First-principles data

Fe4Co3Ni in P4/mmm was studied in PBEsol+DMFT at 600 K with a fixed double counting, paramagnetic, where its paramagnet's gap by DMFT equals 0.0 eV, its largest instantaneous local moment along one axis by DMFT equals 2.67 μB and its paramagnet's largest lasting local moment along one axis by DMFT equals 2.40 μB. Within PBEsol+DMFT at 600 K with a fixed double counting, paramagnetic, Mn3Fe in Pmmm is found to have a paramagnet's gap by DMFT of 0.0 eV, a largest instantaneous local moment along one axis by DMFT of 3.40 μB and a lasting local moment by DMFT of 3.11 μB. Within PBEsol+DMFT at 600 K with J = 0.35 eV and a fixed double counting, paramagnetic, Zr3Cr2Ga6 in Pmmn (j: 0.35, double counting: fixed, bands: pbesol, kelvin: 600) is found to have a paramagnet's gap by DMFT of 0.0 eV, a mass enhancement by DMFT of 1.24, an electronic heat capacity coefficient γ by DMFT, per formula unit of 16.9 mJ/(mol K²), a paramagnet's largest lasting local moment along one axis by DMFT of 0.34 μB and a largest instantaneous local moment along one axis by DMFT of 1.85 μB. Sc4Mn2CH in Fd-3m (double counting: fixed, bands: pbesol, kelvin: 600) was studied in PBEsol+DMFT at 600 K with a fixed double counting, paramagnetic, where its paramagnet's gap by DMFT equals 0.0 eV, its paramagnet's largest lasting local moment along one axis by DMFT equals 2.95 μB and its largest instantaneous local moment along one axis by DMFT equals 3.24 μB. Within r²SCAN+DMFT at 600 K with a fixed double counting, paramagnetic, L12 Ni3Ge is found to have a paramagnet's gap by DMFT of 0.0 eV, a largest instantaneous local moment along one axis by DMFT of 0.99 μB and a paramagnet's largest lasting local moment along one axis by DMFT of 0.08 μB. Within PBEsol+DMFT at 600 K with a fixed double counting, paramagnetic, Co2ZnB in P-6m2 (double counting: fixed, bands: pbesol, kelvin: 600) is found to have a paramagnet's gap by DMFT of 0.0 eV, a mass enhancement by DMFT of 1.60, an electronic heat capacity coefficient γ by DMFT, per formula unit of 12.6 mJ/(mol K²), a lasting local moment by DMFT of 0.30 μB and a largest instantaneous local moment along one axis by DMFT of 1.42 μB. Ta3AlC2 MAX phase was studied in r²SCAN+DMFT at 600 K with a fixed double counting, paramagnetic, where its paramagnet's gap by DMFT equals 0.0 eV, its mass enhancement by DMFT equals 1.06, its instantaneous local moment by DMFT equals 1.658 μB and its lasting local moment by DMFT equals 0.00 μB. Zr2Ni3Ga5 in Cmc21 was studied in PBEsol+DMFT at 600 K with a fixed double counting, paramagnetic, where its paramagnet's gap by DMFT equals 0.0 eV, its mass enhancement by DMFT equals 1.08, its electronic heat capacity coefficient γ by DMFT, per formula unit equals 9.0 mJ/(mol K²), its largest instantaneous local moment along one axis by DMFT equals 1.02 μB and its paramagnet's largest lasting local moment along one axis by DMFT equals 0.03 μB. ScRuAs in P-62m was studied in r²SCAN+DMFT at 600 K with a fixed double counting, paramagnetic, where its paramagnet's gap by DMFT equals 0.0 eV, its mass enhancement by DMFT equals 1.09, its electronic heat capacity coefficient γ by DMFT, per formula unit equals 2.0 mJ/(mol K²), its largest instantaneous local moment along one axis by DMFT equals 1.43 μB and its paramagnet's largest lasting local moment along one axis by DMFT equals 0.08 μB.